DFT results

Rh(111)/monoclinic tungsten trioxide-type WO₃(010) stack / r²SCAN+rVV10 / interfacial spacing d 1.86 Å
CaGeO3 in P-1, interstitial O / HSE06 / (0/+1) level relative to the valence band maximum 1.28 eV / (0/+1) level's depth below the conduction band minimum 3.95 eV / (-2/0) level relative to the valence band maximum 2.92 eV / (-2/0) level's depth below the conduction band minimum 2.30 eV
cubic Sr₆NbO₈ in Fm3̄m, neutral vacancy on the O sublattice (V_O) (5-fold site), 30-atom cell, from the pure elements / HSE06 (remark: doubtful: it includes the strain energy of another functional's geometry) / formation enthalpy 6.2 eV
orthorhombic BaRhBi₂ in Cmcm / r²SCAN+rVV10 / real permittivity ε′ at 633 nm -0.74 / imaginary part of the dielectric constant at a wavelength of 633 nm 15
tetragonal RbTlCaCl₄ in I4mm / r²SCAN+rVV10 / Vzz at the Rb nucleus -2.83 ×10²¹ V/m² / electric field gradient asymmetry η at the rubidium nucleus 0.00 / magnitude of the Rb quadrupole coupling constant 9.15 MHz / highest Rb NQR frequency 4.58 MHz / Vzz at the Tl nucleus -11.4 ×10²¹ V/m² / electric field gradient asymmetry η at the thallium nucleus 0.00
tetragonal LaCoGe in P4/nmm / r2SCAN / √⟨u²⟩ per Cartesian component for La at 0 K 0.036 Å / √⟨u²⟩ per Cartesian component for Co at 0 K 0.044 Å / √⟨u²⟩ per Cartesian component for Ge at 0 K 0.041 Å
tetragonal In₂Al₂PAs₃ in P4̄m2, +2% biaxial strain in the (110) plane / r2SCAN / V/N 25 A^3/atom
Hf3Rh4Si4 in Immm, (121) surface / r2SCAN / *H₂O adsorption energy ΔE from r2SCAN -1.09 eV / *NH₃ adsorption energy ΔE from r2SCAN -1.32 eV / H₂O adsorption energy minus NH₃ adsorption energy with the r2SCAN meta-GGA functional 0.238 eV